DFT results

According to SevenNet-l3i5 (machine-learned potential), ZrVGe2 [#123] has a C11 of 148.8 GPa, a C12 of 148.9 GPa, a C13 of 39.73 GPa, a C33 of 255.6 GPa and a C44 of -5.24 GPa.

According to PBEsol, Y6Tl2SiC [#225] has a mean atomic volume of 26.1 Å^3/atom.

At the r²SCAN level, K2Ti2O5 [#12] shows a net magnetic moment μ of 0.00 μB/atom.

At the PBEsol level, CoPtAgAl3 [#99] (in the CoPtNiAl3 lattice) shows a density of states within about 0.2 eV of the Fermi energy of 0.364 states/eV per atom, a spin polarization ratio near the Fermi energy of 1.47 % and a highest spin magnetic moment among all atomic sites of 0.493 μ_B.

At the r²SCAN level, SrCoSn3 [#107] shows a mean atomic volume of 24.2 Å^3/atom.

According to PBEsol, RaGaAl [#187] has a mean atomic volume of 30.4 Å^3/atom.

According to PBE, PtPd3Si3Ge [#9] (remark: doubtful: it includes the strain energy of another functional's geometry) has an E_f of -0.53 eV/atom.

At the r2SCAN+D3(BJ) level, an atomically thin sheet of ordered Hf0.5Ti0.5S2 [#10] (1 ML) shows a theoretical bandgap of 0.73 eV.

At the PBEsol level, YMn2GeC [#63] (remark: without LO-TO splitting) shows a maximum zone-center phonon frequency (no LO-TO splitting) of 738 1/cm.

According to r2SCAN+rVV10, the (110) face of Li2PtBi [#216] has a surface energy per unit area of 0.73 J m⁻².

According to HSE06, KNaSiF6 [#216] has a theoretical smallest direct gap of 9.84 eV.

According to HSE06, KLuHgTe3 [#166] has a theoretical smallest direct gap of 1.34 eV.